First-principles data

Q: What does AFQMC on cohesion (against r²SCAN+rVV10) give for trigonal Te?
A: The auxiliary-field quantum Monte Carlo correction to the cohesive energy is -0.15 eV/atom.

Q: What does AFQMC on cohesion (against r²SCAN) give for BeGaPSe (space group R3m)?
A: The auxiliary-field quantum Monte Carlo correction to the cohesive energy is 0.06 eV/atom.

Task: estimate the AFQMC on cohesion (against r²SCAN) result for MgSiAsP (space group No. 24).
Answer: auxiliary-field quantum Monte Carlo correction to the cohesive energy 0.02 eV/atom